First-principles data

trigonal HgBiRbI₆ (space group P312, no. 149)
functional: r2SCAN+rVV10
volume: 46 Å^3/atom

monoclinic PbMgSSe (space group P2/m, no. 10), neutral antisite magnesium on the lead sublattice (MgPb) (next to 2 S and 4 Se), pure-element reservoirs, 32-atom supercell
functional: WC
remark: doubtful: it includes the strain energy of another functional's geometry
formation energy: -1.4 eV

CaGaAlSe4 (space group P4/nbm), at 600 K
functional: r2SCAN+rVV10
median v_g of heat-carrying phonons along the direction of lowest κ: 1.6 km s⁻¹
median phonon scattering time for heat-carrying modes in the direction of poorest heat conduction: 3.9 ps

tetragonal CoLa₂MgC (space group P4/mmm, no. 123), under 4 GPa
functional: GGA-PBEsol
DOS near E_F (about ±0.2 eV): 0.703 states/eV per atom

orthorhombic Nb₃SiC (space group Cmcm, no. 63)
functional: r²SCAN
K_0: 231 GPa

LaFe2Si2 (space group I4/mmm)
functional: r²SCAN
average iron spin moment with its induced spin polarisation included: 2.31 μ_B

La2Co3As4 (space group P-4m2)
functional: r²SCAN
formation energy from the elements: -0.8 eV per atom

monoclinic Y₅LaSb₆ (space group C2/m, no. 12)
functional: HSE
remark: doubtful: it includes the strain energy of another functional's geometry
formation energy from the elements: -1.4 eV per atom